DFT results

Calculations on MgHg4Se5 (space group I-4m2) with r²SCAN+rVV10 yield a hull distance of 31 meV/atom, a cohesive energy per atom of 2.30 eV/atom, a Fermi-level density of states of 0.003 per eV per atom, a Sommerfeld constant without mass enhancement of 0.06 mJ/(mol K²), a ρ<sub>calc</sub> of 7.15 g/cm^3 and an energy of formation including the spin-orbit interaction of -0.477 eV/atom. Calculations on Y2SeS (space group R-3m) with r²SCAN yield a hull distance of 0.0 meV/atom, a cohesive energy per atom of 5.58 eV/atom, a Fermi-level density of states of 0.33 per eV per atom, a Sommerfeld constant without mass enhancement of 3.12 mJ/(mol K²) and a ρ<sub>calc</sub> of 5.31 g/cm^3. With PBEsol+DMFT at 600 K with a fixed double counting, we obtain for orthorhombic TiMoB<sub>2</sub> (space group Pmc2<sub>1</sub>, #26) (double counting: fixed, bands: pbesol, kelvin: 600) a share of the density of states projected onto magnetic ions at the poorer gap edge in dynamical mean-field theory (0 if there is no gap or a wide band sets it) of 0.00 % and an electronic heat capacity coefficient by DMFT of 1.856 mJ/(mol K²). Calculations on orthorhombic K<sub>2</sub>AgP (space group Cmcm, #63) with r²SCAN+rVV10 yield a vibrational entropy S<sub>vib</sub> at T = 50 K of 24.4 J/(mol K), a vibrational entropy S<sub>vib</sub> at T = 100 K of 65.6 J/(mol K), a vibrational entropy S<sub>vib</sub> at T = 200 K of 123.6 J/(mol K), a vibrational entropy S<sub>vib</sub> at T = 298 K of 160.8 J/(mol K), a vibrational entropy S<sub>vib</sub> at T = 600 K of 229.2 J/(mol K) and a vibrational entropy S<sub>vib</sub> at T = 1000 K of 279.6 J/(mol K). Calculations on La2GaAl3 (space group Pmm2) with r²SCAN yield a hull distance of 15 meV/atom, a cohesive energy per atom of 4.18 eV/atom, a Fermi-level density of states of 0.51 per eV per atom, a Sommerfeld constant without mass enhancement of 7.20 mJ/(mol K²) and a ρ<sub>calc</sub> of 4.70 g/cm^3. With r²SCAN, we obtain for hexagonal Mg<sub>2</sub>IrSn (space group P6<sub>3</sub>/mmc, #194) a hull distance of 0.0 meV/atom, a cohesive energy per atom of 3.90 eV/atom, a Fermi-level density of states of 0.37 per eV per atom, a Sommerfeld constant without mass enhancement of 3.52 mJ/(mol K²), a ρ<sub>calc</sub> of 7.79 g/cm^3 and an energy of formation including the spin-orbit interaction of -0.441 eV/atom. Calculations on Na14Mn2O9 (space group P-3) with r²SCAN+U yield a vibrational entropy S<sub>vib</sub> at T = 50 K of 28 J/(mol K), a vibrational entropy S<sub>vib</sub> at T = 100 K of 138 J/(mol K), a vibrational entropy S<sub>vib</sub> at T = 200 K of 398 J/(mol K), a vibrational entropy S<sub>vib</sub> at T = 298 K of 600 J/(mol K), a vibrational entropy S<sub>vib</sub> at T = 600 K of 1005 J/(mol K) and a vibrational entropy S<sub>vib</sub> at T = 1000 K of 1318 J/(mol K). With r²SCAN+U, we obtain for 9R-barium manganese trioxide (BaMnO3) a vibrational entropy S<sub>vib</sub> at T = 50 K of 8.0 J/(mol K), a vibrational entropy S<sub>vib</sub> at T = 100 K of 27.5 J/(mol K), a vibrational entropy S<sub>vib</sub> at T = 200 K of 68.5 J/(mol K), a vibrational entropy S<sub>vib</sub> at T = 298 K of 103.5 J/(mol K), a vibrational entropy S<sub>vib</sub> at T = 600 K of 179.5 J/(mol K) and a vibrational entropy S<sub>vib</sub> at T = 1000 K of 240.5 J/(mol K). Calculations on orthorhombic zinc nitride fluoride (Zn<sub>2</sub>NF) (space group Pna2<sub>1</sub>, #33) with r²SCAN yield a vibrational entropy S<sub>vib</sub> at T = 50 K of 14.0 J/(mol K), a vibrational entropy S<sub>vib</sub> at T = 100 K of 39.2 J/(mol K), a vibrational entropy S<sub>vib</sub> at T = 200 K of 80.4 J/(mol K), a vibrational entropy S<sub>vib</sub> at T = 298 K of 110.8 J/(mol K), a vibrational entropy S<sub>vib</sub> at T = 600 K of 172.4 J/(mol K) and a vibrational entropy S<sub>vib</sub> at T = 1000 K of 221.6 J/(mol K). Calculations on tetragonal MnNi<sub>12</sub>Sn<sub>3</sub> (space group P4/mmm, #123) with r²SCAN yield a hull distance of 19 meV/atom, a cohesive energy per atom of 4.44 eV/atom, a Fermi-level density of states of 0.65 per eV per atom, a Sommerfeld constant without mass enhancement of 24.5 mJ/(mol K²), a ρ<sub>calc</sub> of 9.46 g/cm^3 and an energy of formation including the spin-orbit interaction of -0.132 eV/atom. With r²SCAN, we obtain for Heusler Ru<sub>2</sub>HfSn a vibrational entropy S<sub>vib</sub> at T = 50 K of 8.4 J/(mol K), a vibrational entropy S<sub>vib</sub> at T = 100 K of 38.0 J/(mol K), a vibrational entropy S<sub>vib</sub> at T = 200 K of 91.2 J/(mol K), a vibrational entropy S<sub>vib</sub> at T = 298 K of 128.0 J/(mol K), a vibrational entropy S<sub>vib</sub> at T = 600 K of 195.6 J/(mol K) and a vibrational entropy S<sub>vib</sub> at T = 1000 K of 246.0 J/(mol K). With r²SCAN+U, we obtain for orthorhombic In<sub>2</sub>VF<sub>4</sub> (space group Pbam, #55) a hull distance of 83 meV/atom, a Fermi-level density of states of 0.02 per eV per atom, a Sommerfeld constant without mass enhancement of 0.35 mJ/(mol K²) and a ρ<sub>calc</sub> of 4.68 g/cm^3. Calculations on monoclinic Ni<sub>3</sub>Cu<sub>7</sub> (space group C2/m, #12) with r²SCAN yield a hull distance of 38 meV/atom, a cohesive energy per atom of 4.08 eV/atom, a Fermi-level density of states of 0.51 per eV per atom, a Sommerfeld constant without mass enhancement of 12.1 mJ/(mol K²) and a ρ<sub>calc</sub> of 9.31 g/cm^3. Calculations on orthorhombic SrPd<sub>2</sub>Bi (space group Pna2<sub>1</sub>, #33) with r²SCAN yield a hull distance of 0.0 meV/atom, a cohesive energy per atom of 3.75 eV/atom, a Fermi-level density of states of 0.27 per eV per atom, a Sommerfeld constant without mass enhancement of 2.52 mJ/(mol K²), a ρ<sub>calc</sub> of 8.98 g/cm^3 and an energy of formation including the spin-orbit interaction of -0.647 eV/atom. Calculations on rhombohedral Pd<sub>2</sub>Se<sub>3</sub> (space group R-3c, #167) with r²SCAN yield a hull distance of 56 meV/atom, a cohesive energy per atom of 3.45 eV/atom, a Fermi-level density of states of 0.46 per eV per atom, a Sommerfeld constant without mass enhancement of 5.40 mJ/(mol K²) and a ρ<sub>calc</sub> of 7.31 g/cm^3. With r²SCAN, we obtain for niobium-germanium metallic glass (70 at.% Nb and 30 at.% Ge) (remark: a learned potential made the glass) a S<sub>vib</sub> at T = 300 K of 3.94 k_B per atom and a vibrational zero-point energy of 32.2 meV/atom. Calculations on monoclinic PtAuSe<sub>4</sub> (space group C2/m, #12) with r²SCAN+rVV10 yield a hull distance of 47 meV/atom, a cohesive energy per atom of 3.66 eV/atom, a Fermi-level density of states of 0.32 per eV per atom, a Sommerfeld constant without mass enhancement of 4.56 mJ/(mol K²), a ρ<sub>calc</sub> of 9.51 g/cm^3 and an energy of formation including the spin-orbit interaction of -0.203 eV/atom. With r²SCAN+rVV10, we obtain for CsI (space group Fm-3m) a vibrational entropy S<sub>vib</sub> at T = 50 K of 39.2 J/(mol K), a vibrational entropy S<sub>vib</sub> at T = 100 K of 70.2 J/(mol K), a vibrational entropy S<sub>vib</sub> at T = 200 K of 104.0 J/(mol K), a vibrational entropy S<sub>vib</sub> at T = 298 K of 123.6 J/(mol K), a vibrational entropy S<sub>vib</sub> at T = 600 K of 158.4 J/(mol K) and a vibrational entropy S<sub>vib</sub> at T = 1000 K of 184.0 J/(mol K). As measured, CsI (Pm-3m) has a standard entropy of 123.1 J/(mol K) (298 K). Calculations on monoclinic WPd<sub>6</sub>Pt<sub>2</sub> (space group C2/m, #12) with r²SCAN yield a hull distance of 0.0 meV/atom, a cohesive energy per atom of 5.03 eV/atom, a Fermi-level density of states of 0.69 per eV per atom, a Sommerfeld constant without mass enhancement of 14.49 mJ/(mol K²), a ρ<sub>calc</sub> of 14.96 g/cm^3 and an energy of formation including the spin-orbit interaction of -0.147 eV/atom. With r²SCAN, we obtain for open-framework elemental silicon (Si24) a C<sub>V</sub> at 50 K of 0.28 k_B per atom, a C<sub>V</sub> at 100 K of 0.90 k_B per atom, a C<sub>V</sub> at 200 K of 1.90 k_B per atom, a C<sub>V</sub> at 298 K of 2.39 k_B per atom, a C<sub>V</sub> at 600 K of 2.83 k_B per atom and a C<sub>V</sub> at 1000 K of 2.93 k_B per atom. When Si (Fd-3m) is measured, the heat capacity is 19.7 J/(mol K) (298 K). Calculations on monoclinic V<sub>2</sub>InO<sub>6</sub> (space group C2/m, #12) (+2.25% (001) biaxial strain) with PBEsol+DMFT yield a Sommerfeld coefficient γ of 21.015 mJ/(mol K²). With r²SCAN, we obtain for Zr2Au (space group I4/mmm) a hull distance of 0.0 meV/atom, a cohesive energy per atom of 5.39 eV/atom, a Fermi-level density of states of 0.42 per eV per atom, a Sommerfeld constant without mass enhancement of 2.94 mJ/(mol K²), a ρ<sub>calc</sub> of 9.93 g/cm^3 and an energy of formation including the spin-orbit interaction of -0.471 eV/atom. Calculations on AuGaBi3 (space group Ima2) with r²SCAN+rVV10 yield a hull distance of 133 meV/atom, a cohesive energy per atom of 2.85 eV/atom, a Fermi-level density of states of 0.29 per eV per atom, a Sommerfeld constant without mass enhancement of 3.40 mJ/(mol K²), a ρ<sub>calc</sub> of 10.65 g/cm^3 and an energy of formation including the spin-orbit interaction of 0.057 eV/atom. Calculations on orthorhombic Sr<sub>11</sub>Au<sub>4</sub>In<sub>9</sub> (space group Cmmm, #65) with r²SCAN yield a hull distance of 33 meV/atom, a cohesive energy per atom of 2.92 eV/atom, a Fermi-level density of states of 0.40 per eV per atom, a Sommerfeld constant without mass enhancement of 22.6 mJ/(mol K²), a ρ<sub>calc</sub> of 6.30 g/cm^3 and an energy of formation including the spin-orbit interaction of -0.636 eV/atom. Calculations on V2MoWS8 (space group Pmm2) with PBEsol+DMFT yield a Sommerfeld coefficient γ of 15.64 mJ/(mol K²). With r²SCAN, we obtain for tetragonal LaSc<sub>4</sub>Ag<sub>5</sub> (space group P4/mmm, #123) a hull distance of 10 meV/atom, a cohesive energy per atom of 3.70 eV/atom, a Fermi-level density of states of 0.71 per eV per atom, a Sommerfeld constant without mass enhancement of 16.7 mJ/(mol K²) and a ρ<sub>calc</sub> of 6.72 g/cm^3. With r²SCAN, we obtain for orthorhombic Ti<sub>2</sub>Cu<sub>2</sub>Ga<sub>3</sub> (space group Cmcm, #63) a hull distance of 55 meV/atom, a cohesive energy per atom of 4.00 eV/atom, a Fermi-level density of states of 0.42 per eV per atom, a Sommerfeld constant without mass enhancement of 6.86 mJ/(mol K²) and a ρ<sub>calc</sub> of 7.10 g/cm^3. Calculations on Hf2Zr2Al3 (space group P6/mmm) with r²SCAN yield a hull distance of 0.0 meV/atom, a cohesive energy per atom of 5.47 eV/atom, a Fermi-level density of states of 0.37 per eV per atom, a Sommerfeld constant without mass enhancement of 6.09 mJ/(mol K²), a ρ<sub>calc</sub> of 7.61 g/cm^3 and an energy of formation including the spin-orbit interaction of -0.490 eV/atom. Calculations on orthorhombic Hf<sub>2</sub>MoTl (space group Cmmm, #65) with PBEsol+DMFT yield a Sommerfeld coefficient γ of 5.872 mJ/(mol K²). Calculations on hexagonal Zr<sub>6</sub>MnSn<sub>2</sub> (space group P-62m, #189) (at p = 6 GPa) with PBEsol+DMFT yield a Sommerfeld coefficient γ of 27.234 mJ/(mol K²). With PBEsol+DMFT, we obtain for Ti3PdPt2In3 (space group P-6) a Sommerfeld coefficient γ of 28.584 mJ/(mol K²). Calculations on tetragonal Sr<sub>2</sub>MgPt<sub>7</sub>P<sub>3</sub> (space group I-4m2, #119) with r²SCAN yield a hull distance of 0.0 meV/atom, a cohesive energy per atom of 5.23 eV/atom, a Fermi-level density of states of 0.39 per eV per atom, a Sommerfeld constant without mass enhancement of 12.0 mJ/(mol K²), a ρ<sub>calc</sub> of 12.11 g/cm^3 and an energy of formation including the spin-orbit interaction of -0.949 eV/atom.